r2SCAN run on Sc4TiTaC5 in Cm, dilute N solute finished: enthalpy of solution of N substituting for C = -3.87 eV, heat of solution of nitrogen on the carbon sublattice at the solubility limit = 0.13 eV, ΔV per N-for-C substitution = -2.4 Å³